DFT results

ordered La₄Ge₂.₅Si₀.₅ in #82
functional: r2SCAN
calculated band gap: 0.00 eV

CsCe(SeO₄)₂ in #147
functional: HSE06
calculated band gap: 3.97 eV

BeB2C4 in Cm
functional: r2SCAN
calculated band gap: 0.17 eV

BiCoFeO₅ in #55
functional: r2SCAN+U
calculated band gap: 0.00 eV

Ge₃S₂Te₄ in #156, at p = 4 GPa
functional: HSE06
calculated band gap: 0.00 eV

In₂SnGeGa₂Se₆ in #38, biaxial ε∥ = +2.25%, (001) plane
functional: HSE06
calculated band gap: 0.00 eV

LuMnBO₅ in #14
functional: r2SCAN+U
calculated band gap: 2.42 eV

Sn₇S₂Se₂Te₃ in #166
functional: LDA
calculated band gap: 0.00 eV

TlNiUTe₃ in #63
functional: HSE06
calculated band gap: 1.15 eV

KNaSrCaI₆ in #146, +2% [112̄0] uniaxial strain
functional: HSE06
calculated band gap: 5.14 eV

Sr3Ca3GeO8 in C2/m
functional: DD-r2SCANH
calculated band gap: 4.88 eV

Hg₃STe₂ in #5
functional: r2SCAN0+SOC
calculated band gap: 2.07 eV

MgPb3Sn2S6 in P3m1, -1% biaxial strain in the (0001) plane
functional: HSE06
remark: doubtful: the gap is so narrow that the bands may be crossed or inverted
calculated band gap: 0.13 eV

Rh2CoPb in I4/mmm, +4.5% shear strain between [001] and [100]
functional: PBEsol+DMFT
calculated band gap: 0.00 eV

KGaSiS₄ in #82
functional: HSE06
calculated band gap: 4.36 eV

K₃Cu₂PdF₉ in #123
functional: r2SCAN
calculated band gap: 0.20 eV

Mn₃(P₂S₆)S in #156
functional: HSE06
calculated band gap: 1.61 eV

NaHg₂O₂I in #180
functional: HSE06
calculated band gap: 2.56 eV

YP₇ in #14
functional: HSE06
calculated band gap: 1.14 eV

BaSrIn(110) surface in #216, 8.6 Å thick film
functional: PBEsol
calculated band gap: 0.00 eV

Li₆Sb₂S₇ in #12
functional: HSE06
calculated band gap: 0.00 eV

Ge₅Te₆ in #12
functional: r2SCAN+rVV10
calculated band gap: 0.00 eV

C₉H₁₈N₂O₃S in #4
functional: HSE06
calculated band gap: 6.26 eV

Ga₅Al₃Te₃Se₅ in #156
functional: HSE06+D3
calculated band gap: 1.24 eV